Simulation summary

At the HSEsol level, LiCuInAlTe4 [I-4] (+3% uniaxial strain along [110]) shows a calculated bandgap energy of 1.99 eV.
At the r2SCAN level, the (001) BiCuO8W2 surface [P-1] (a half layer of Bi termination above O) shows an outward relaxation of surface Bi atoms relative to the slab center of -0.34 Å.
At the PET-MAD-S 1.6+D3(BJ) (machine-learned potential) level, HfS5SeSn2 [Cm] (-3% uniaxial strain parallel to [001]) (remark: without LO-TO splitting) shows a highest phonon wavenumber at q = 0 (without LO–TO splitting) of 340 1/cm.
At the r2SCAN+rVV10 with HSE06 band edges level, Pnma Sb2S3(100) on P-4m2 AlInP2(100) [zincblende (110)] shows an E_v(film) - E_v(substrate) of 0.06 eV and an E_c(film) - E_c(substrate) of -0.34 eV.
At the HSE06 level, Ta6WSi [Pm-3] shows a near-Fermi-level density of states (DOS, window half-width ≈ 0.2 eV) of 0.529 states/eV per atom, a Voigt–Reuss–Hill shear modulus of 96.62 GPa, an E_VRH of 252.4 GPa, an elastic tensor component C11 of 355.1 GPa, an elastic tensor component C12 of 148.2 GPa and an elastic tensor component C44 of 92.35 GPa.
At the HSE06 level, Mg2Sc2Sn2O9 [P-3] shows a formation enthalpy of -2.63 eV atom⁻¹.
According to r2SCAN, Mn2Au8Zn [C2/m] has a net spin moment of 0.00 μB per atom.
At the r2SCAN level, CaCo2N2Y [P-4m2] shows a ρ_calc of 5.19 g/cm^3, an energy relative to the most stable decomposition products of 163 meV per atom, a cohesive energy per atom of 5.05 eV atom⁻¹ and a D(E_F) of 0.30 per eV per atom.